Calculated properties

r2SCAN meta-GGA gives the (02-21) surface of Sn15SiS32 in R-3m a surface energy of 0.40 J/m2. r2SCAN meta-GGA gives a (0001)-oriented HfTa$_2$B$_6$ surface in P6/mmm a surface energy of 3.02 J/m2. r2SCAN+rVV10 gives a (01$\bar{1}$2)-oriented Rb$_2$KI$_2$ surface in P3m1 a surface energy of 0.15 J/m2. r2SCAN+rVV10 predicts that a (401)-oriented Cs$_3$BiTe$_3$ surface in C2/c has a surface energy of 0.23 J/m2. r2SCAN meta-GGA predicts that a (112)-oriented CaAg$_{16}$Mg$_7$Ge$_8$O$_{32}$ surface in I$\bar{4}$ has a surface energy of 0.86 J/m2. r2SCAN meta-GGA predicts that a (21$\bar{3}$1)-oriented Ho$_2$Fe$_3$Al surface in R$\bar{3}$m has a surface energy of 1.62 J/m2. r2SCAN meta-GGA gives a (11$\bar{2}$4)-oriented YbZnIn surface in P6$_3$/mmc (top layer YbZnIn, then YbZnIn) a surface energy of 0.93 J/m2. r2SCAN+rVV10 predicts that the (102) surface of chalcopyrite ZnSiAs2 in I-42d has a surface energy of 0.95 J/m2. r2SCAN meta-GGA gives a (110)-oriented Ga$_2$Al$_5$P$_5$S$_3$ surface in Pmc2$_1$ a surface energy of 0.70 J/m2. r2SCAN meta-GGA predicts that a (101)-oriented Sr$_5$Pd$_2$In surface in I4/mcm (top layer a half-occupied layer of Sr, then Sr and Pd) has a surface energy of 0.57 J/m2. r2SCAN meta-GGA gives the (001) surface of Ca3LaIr in C2/m (ending in Ca over La) a surface energy of 0.43 J/m2. r2SCAN meta-GGA predicts that a (100)-oriented Ti$_8$N$_5$ surface in P$\bar{4}$m2 has a surface energy of 1.80 J/m2. r2SCAN meta-GGA gives the (116) surface of MnCu2 in I4/mmm a surface energy of 1.79 J/m2. r2SCAN meta-GGA predicts that a (10$\bar{1}$3)-oriented LaHf$_2$N$_3$ surface in P$\bar{3}$m1 has a surface energy of 1.52 J/m2. r2SCAN meta-GGA predicts that a (021)-oriented Hf$_2$ZrO surface in Cmmm has a surface energy of 1.98 J/m2. r2SCAN meta-GGA gives a (110)-oriented TaMnRuRh surface in F$\bar{4}$3m (top layer TaMnRuRh, then TaMnRuRh) a surface energy of 2.51 J/m2. r2SCAN meta-GGA gives a (011)-oriented CoSi surface in P2$_1$/c (spin polarization neglected) a surface energy of 2.11 J/m2. r2SCAN meta-GGA predicts that a (210)-oriented Ta$_5$Mn$_3$ surface in P$\bar{4}$m2 has a surface energy of 2.48 J/m2. r2SCAN meta-GGA predicts that a (10$\bar{1}$)-oriented LiBaAlF$_6$ surface in P2$_1$/c (remark: perhaps lowered by a distortion) has a surface energy of 0.59 J/m2. r2SCAN+rVV10 gives the (111) face of (C$_2$H$_6$)(CH$_4$)(HCl)$_2$(PBrF$_2$) in P1 (remark: perhaps lowered by a distortion) a surface energy of 0.08 J/m2. r2SCAN meta-GGA gives the (010) surface of KW2O6 in Cmmm a surface energy of 0.20 J/m2. r2SCAN meta-GGA predicts that a (10$\bar{1}$7)-oriented Nb$_2$Cr$_2$C$_3$ surface in R$\bar{3}$m has a surface energy of 1.69 J/m2. r2SCAN+rVV10 gives a (0001)-oriented ZrP$_2$Se$_6$ surface in R3 a surface energy of 0.13 J/m2. r2SCAN meta-GGA gives the (22-1) surface of Ag2MgHfO4 in C2/c a surface energy of 0.96 J/m2. r2SCAN meta-GGA gives a (001)-oriented La$_4$Al$_2$O$_9$ surface in P2$_1$/c (top layer 2 O, then La, La, O, a half-occupied layer of O and Al) a surface energy of 1.38 J/m2. r2SCAN+U predicts that a (0001)-oriented TiVO$_3$ surface in R3c (remark: may be polar) has a surface energy of 1.55 J/m2. r2SCAN meta-GGA gives a (100)-oriented YIrAl surface in Pnma a surface energy of 1.53 J/m2. PET-OMat-S (machine-learned potential) gives the (100) surface of InSnBi in I4mm (5.4 Å film) a surface energy of 0.27 J/m2. r2SCAN+U predicts that the (11-23) surface of NaBi2FeO6 in R3 has a surface energy of 0.70 J/m2. r2SCAN meta-GGA predicts that the (110) surface of Th2Cu2Sn in P4/mbm has a surface energy of 1.27 J/m2. r2SCAN meta-GGA gives a (100)-oriented triclinic La$_2$W$_2$O$_9$ surface (top layer a half-occupied layer of O, then a half-occupied layer of O and O) a surface energy of 0.62 J/m2. r2SCAN meta-GGA gives the (110) surface of Ca2BiO2(AsO4) in Cmc21 a surface energy of 0.68 J/m2.